DFT results

Task: estimate the r2SCAN, with independent particles result for Al4LaSb5 (#156) (gap: HSE06, wavelength: 365, period: 100, width: 30, height: 150).
Answer: thin-film refractive index (n) at λ = 365 nm 4.17 and film k at 365 nm 1.79

Task: estimate the r2SCAN, with independent particles result for Al14Ge2La6Sb19Sn18 (#164) (gap: HSE06, wavelength: 365, period: 100, width: 30, height: 150).
Answer: thin-film refractive index (n) at λ = 365 nm 3.87 and film k at 365 nm 2.45